Computed values

Crystal; Space group; Method; Result
InPd2Sr; P63/mmc; PET-OMat-S (machine-learned potential); "c44 17.63 GPa; Voigt-Reuss-Hill Poisson ratio ν_VRH 0.272; longitudinal sound velocity v_l (polycrystalline) 3.217 km/s; polycrystalline transverse sound velocity 1.801 km/s; elastic Debye temperature θ_D 206.4 K"
ordered VNiGe0.5Si0.5; P4mm; MACE-MPA-0 (machine-learned potential); "c44 77.28 GPa; Voigt-Reuss-Hill Poisson ratio ν_VRH 0.313; longitudinal sound velocity v_l (polycrystalline) 6.280 km/s; polycrystalline transverse sound velocity 3.278 km/s; elastic Debye temperature θ_D 470.4 K"
TlGaPAs; R3m; PET-MAD-S 1.6 (machine-learned potential); "c44 26.48 GPa; Voigt-Reuss-Hill Poisson ratio ν_VRH 0.287; longitudinal sound velocity v_l (polycrystalline) 3.978 km/s; polycrystalline transverse sound velocity 2.172 km/s; elastic Debye temperature θ_D 246.0 K"
MnFe5Ni; R3m; MEAM (force field); "c44 37.11 GPa; Voigt-Reuss-Hill Poisson ratio ν_VRH 0.370; longitudinal sound velocity v_l (polycrystalline) 5.419 km/s; polycrystalline transverse sound velocity 2.458 km/s; elastic Debye temperature θ_D 362.6 K"
LaNiRuSn2; P4/nmm; PET-OMat-S (machine-learned potential); "c44 25.08 GPa; Voigt-Reuss-Hill Poisson ratio ν_VRH 0.355; longitudinal sound velocity v_l (polycrystalline) 4.093 km/s; polycrystalline transverse sound velocity 1.943 km/s; elastic Debye temperature θ_D 234.6 K"
Fe3Pt2Rh; P3m1; MACE-MPA-0 (machine-learned potential); "c44 31.19 GPa; Voigt-Reuss-Hill Poisson ratio ν_VRH 0.364; longitudinal sound velocity v_l (polycrystalline) 4.280 km/s; polycrystalline transverse sound velocity 1.978 km/s; elastic Debye temperature θ_D 276.3 K"
YGa2Sb; P4/mmm; SevenNet-l3i5 (machine-learned potential); "c44 13.75 GPa; Voigt-Reuss-Hill Poisson ratio ν_VRH 0.401; longitudinal sound velocity v_l (polycrystalline) 3.360 km/s; polycrystalline transverse sound velocity 1.368 km/s; elastic Debye temperature θ_D 162.7 K"
MgBeGeSiAs4; I-4; SevenNet-0 (machine-learned potential); "c44 24.07 GPa; Voigt-Reuss-Hill Poisson ratio ν_VRH 0.353; longitudinal sound velocity v_l (polycrystalline) 4.699 km/s; polycrystalline transverse sound velocity 2.236 km/s; elastic Debye temperature θ_D 266.4 K"
GePTl; P3m1; PET-OMat-S (machine-learned potential); "c44 24.13 GPa; Voigt-Reuss-Hill Poisson ratio ν_VRH 0.256; longitudinal sound velocity v_l (polycrystalline) 3.623 km/s; polycrystalline transverse sound velocity 2.074 km/s; elastic Debye temperature θ_D 228.3 K"
BaRh3Zn2; P6/mmm; HSE06; "c44 51.05 GPa; Voigt-Reuss-Hill Poisson ratio ν_VRH 0.312; longitudinal sound velocity v_l (polycrystalline) 4.486 km/s; polycrystalline transverse sound velocity 2.346 km/s; elastic Debye temperature θ_D 297.4 K"
LiLuS2; R-3m; r2SCAN; "c44 24.04 GPa; Voigt-Reuss-Hill Poisson ratio ν_VRH 0.233; longitudinal sound velocity v_l (polycrystalline) 4.385 km/s; polycrystalline transverse sound velocity 2.588 km/s; elastic Debye temperature θ_D 317.8 K"
Al7P5As2; R3m; SevenNet-l3i5+D3(BJ) (machine-learned potential); "c44 32.69 GPa; Voigt-Reuss-Hill Poisson ratio ν_VRH 0.313; empirical-model Hv 5.775 GPa; longitudinal sound velocity v_l (polycrystalline) 7.083 km/s; polycrystalline transverse sound velocity 3.692 km/s; elastic Debye temperature θ_D 446.8 K"
YCd2AsO6; R3; SevenNet-l3i5+D3(BJ) (machine-learned potential); "c44 71.23 GPa; Voigt-Reuss-Hill Poisson ratio ν_VRH 0.317; longitudinal sound velocity v_l (polycrystalline) 6.097 km/s; polycrystalline transverse sound velocity 3.159 km/s; elastic Debye temperature θ_D 454.1 K"
Cu2FeGa3; P4/mmm; PET-OMat-S (machine-learned potential); "c44 53.57 GPa; Voigt-Reuss-Hill Poisson ratio ν_VRH 0.364; longitudinal sound velocity v_l (polycrystalline) 4.482 km/s; polycrystalline transverse sound velocity 2.072 km/s; elastic Debye temperature θ_D 294.4 K"
ScMnRuGe2; I-4m2; MACE-MPA-0 (machine-learned potential); "c44 53.40 GPa; Voigt-Reuss-Hill Poisson ratio ν_VRH 0.342"